Simulation summary

compound  symmetry  system  theory  remark  result
MgSc$_2$HfO$_6$  No. 146  p-type carriers  HSE06 + SOC  The holes are so heavy that they may hop rather than move in bands, which the calculation assumes  highest power factor over relaxation time (300 K) 23 ×10¹⁰ W/(m K² s); highest power factor over relaxation time (600 K) 28 ×10¹⁰ W/(m K² s); highest power factor over relaxation time (900 K) 26 ×10¹⁰ W/(m K² s)
NaPTeO$_5$  No. 2  n-type conduction  HSE06 + SOC  -  highest power factor over relaxation time (300 K) 8.6 ×10¹⁰ W/(m K² s); highest power factor over relaxation time (600 K) 16 ×10¹⁰ W/(m K² s); highest power factor over relaxation time (900 K) 19 ×10¹⁰ W/(m K² s)
Ca$_2$Ag$_3$TaO$_6$  No. 12  p-type carriers  r2SCAN + SOC  -  highest power factor over relaxation time (300 K) 44 ×10¹⁰ W/(m K² s); highest power factor over relaxation time (600 K) 64 ×10¹⁰ W/(m K² s); highest power factor over relaxation time (900 K) 70 ×10¹⁰ W/(m K² s)
Sr$_6$TeSe$_5$  No. 12  n-type conduction  r2SCAN + SOC  -  highest power factor over relaxation time (300 K) 10 ×10¹⁰ W/(m K² s); highest power factor over relaxation time (600 K) 27 ×10¹⁰ W/(m K² s); highest power factor over relaxation time (900 K) 46 ×10¹⁰ W/(m K² s)
Sb$_4$Se$_3$  No. 166  n-type conduction  r2SCAN + SOC  The undoped crystal's own electrons and holes change the coefficient by 10 μV/K or more up to 10¹⁹ per cm³ at 300 K, up to 10²⁰ at 600 K and up to 10²⁰ at 900 K, and the second set's often at heavier doping and lower temperature too. Those values, of which some even have their sign reversed, hang on the gap, and on giving electrons and holes the same relaxation time. r2SCAN usually makes a gap too narrow. HSE06 gives these bands a gap of 0.04 eV  highest power factor over relaxation time (300 K) 21 ×10¹⁰ W/(m K² s); highest power factor over relaxation time (600 K) 50 ×10¹⁰ W/(m K² s); highest power factor over relaxation time (900 K) 67 ×10¹⁰ W/(m K² s)
BaHfS$_3$  No. 62  n-type conduction  r2SCAN + SOC  -  highest power factor over relaxation time (with a coefficient of at least 100 microvolt per K, 300 K) 16 ×10¹⁰ W/(m K² s)
OsSi2  C2/m  electrons  r2SCAN + SOC  The undoped crystal's own electrons and holes change the coefficient by 10 μV/K or more up to 10²⁰ per cm³ at 300 K, up to 10²⁰ at 600 K and up to 10²¹ at 900 K, and the second set's often at heavier doping and lower temperature too. Those values, of which some even have their sign reversed, hang on the overlap, and on giving electrons and holes the same relaxation time. HSE06 gives these bands a gap of 0.24 eV  highest power factor over relaxation time (300 K) 5.0 ×10¹⁰ W/(m K² s); highest power factor over relaxation time (600 K) 15 ×10¹⁰ W/(m K² s); highest power factor over relaxation time (900 K) 19 ×10¹⁰ W/(m K² s)
RbCaAs  No. 129  n-type conduction  r2SCAN + SOC  -  highest power factor over relaxation time (with a coefficient of at least 100 microvolt per K, 300 K) 2.1 ×10¹⁰ W/(m K² s); highest power factor over relaxation time (with a coefficient of at least 100 microvolt per K, 600 K) 5.9 ×10¹⁰ W/(m K² s); highest power factor over relaxation time (with a coefficient of at least 100 microvolt per K, 900 K) 26 ×10¹⁰ W/(m K² s)
Te$_2$Se  No. 186  p-type carriers  HSE06 + SOC  -  highest power factor over relaxation time (300 K) 38 ×10¹⁰ W/(m K² s); highest power factor over relaxation time (600 K) 71 ×10¹⁰ W/(m K² s); highest power factor over relaxation time (900 K) 93 ×10¹⁰ W/(m K² s)
ScF$_3$  No. 167  n-type conduction  HSE06 + SOC  -  highest power factor over relaxation time (300 K) 42 ×10¹⁰ W/(m K² s); highest power factor over relaxation time (600 K) 74 ×10¹⁰ W/(m K² s); highest power factor over relaxation time (900 K) 91 ×10¹⁰ W/(m K² s)
Ba$_2$HfSnO$_6$  No. 225  p-type carriers  r2SCAN + SOC  -  highest power factor over relaxation time (300 K) 35 ×10¹⁰ W/(m K² s); highest power factor over relaxation time (600 K) 59 ×10¹⁰ W/(m K² s); highest power factor over relaxation time (900 K) 71 ×10¹⁰ W/(m K² s)
Ga$_2$SiSe  No. 122  p-type carriers  r2SCAN + SOC  -  highest power factor over relaxation time (with a coefficient of at least 100 microvolt per K, 300 K) 17 ×10¹⁰ W/(m K² s)
scheelite-type BaMoO$_4$  No. 88  n-type conduction  HSE06 + SOC  -  highest power factor over relaxation time (300 K) 15 ×10¹⁰ W/(m K² s); highest power factor over relaxation time (600 K) 25 ×10¹⁰ W/(m K² s); highest power factor over relaxation time (900 K) 26 ×10¹⁰ W/(m K² s)
MgZnO$_2$  No. 156  n-type conduction  r2SCAN + SOC  -  highest power factor over relaxation time (300 K) 2.2 ×10¹⁰ W/(m K² s); highest power factor over relaxation time (600 K) 6.1 ×10¹⁰ W/(m K² s); highest power factor over relaxation time (900 K) 11 ×10¹⁰ W/(m K² s)
MgNb$_2$O$_6$  No. 136  n-type conduction  r2SCAN + SOC  -  highest power factor over relaxation time (300 K) 15 ×10¹⁰ W/(m K² s); highest power factor over relaxation time (600 K) 30 ×10¹⁰ W/(m K² s); highest power factor over relaxation time (900 K) 42 ×10¹⁰ W/(m K² s)
Ba$_2$Ca$_2$BiSbO  No. 107  n-type conduction  HSE06 + SOC  -  highest power factor over relaxation time (300 K) 2.5 ×10¹⁰ W/(m K² s); highest power factor over relaxation time (600 K) 6.7 ×10¹⁰ W/(m K² s); highest power factor over relaxation time (900 K) 12 ×10¹⁰ W/(m K² s)
LaTiTaO$_6$  No. 5  n-type conduction  r2SCAN + SOC  The electrons are so heavy that they may hop rather than move in bands, which the calculation assumes  highest power factor over relaxation time (300 K) 7.1 ×10¹⁰ W/(m K² s); highest power factor over relaxation time (600 K) 8.4 ×10¹⁰ W/(m K² s); highest power factor over relaxation time (900 K) 7.8 ×10¹⁰ W/(m K² s)
Cu$_2$InAlS$_4$  No. 82  p-type carriers  HSE06 + SOC  -  highest power factor over relaxation time (300 K) 22 ×10¹⁰ W/(m K² s); highest power factor over relaxation time (600 K) 52 ×10¹⁰ W/(m K² s); highest power factor over relaxation time (900 K) 71 ×10¹⁰ W/(m K² s)
CaPt$_3$O$_6$  No. 65  n-type conduction  HSE06 + SOC  -  highest power factor over relaxation time (300 K) 10 ×10¹⁰ W/(m K² s); highest power factor over relaxation time (600 K) 29 ×10¹⁰ W/(m K² s); highest power factor over relaxation time (900 K) 46 ×10¹⁰ W/(m K² s)
AgZnRhF6  P-31c  electrons  r2SCAN + SOC  The electrons are so heavy that they may hop rather than move in bands, which the calculation assumes  highest power factor over relaxation time (300 K) 15 ×10¹⁰ W/(m K² s); highest power factor over relaxation time (900 K) 16 ×10¹⁰ W/(m K² s)
SrSnS$_3$  No. 62  n-type conduction  HSE06 + SOC  -  highest power factor over relaxation time (300 K) 9.0 ×10¹⁰ W/(m K² s); highest power factor over relaxation time (600 K) 21 ×10¹⁰ W/(m K² s); highest power factor over relaxation time (900 K) 34 ×10¹⁰ W/(m K² s)
AsOF  No. 9  n-type conduction  r2SCAN + SOC  -  highest power factor over relaxation time (300 K) 20 ×10¹⁰ W/(m K² s); highest power factor over relaxation time (600 K) 47 ×10¹⁰ W/(m K² s); highest power factor over relaxation time (900 K) 67 ×10¹⁰ W/(m K² s)
Li$_7$TaO$_6$  No. 146  p-type carriers  r2SCAN + SOC  -  highest power factor over relaxation time (300 K) 6.8 ×10¹⁰ W/(m K² s); highest power factor over relaxation time (600 K) 17 ×10¹⁰ W/(m K² s); highest power factor over relaxation time (900 K) 20 ×10¹⁰ W/(m K² s)
Ag$_5$(PO$_4$)Te  No. 129  p-type carriers  HSE06 + SOC  -  highest power factor over relaxation time (with a coefficient of at least 100 microvolt per K, 300 K) 18 ×10¹⁰ W/(m K² s)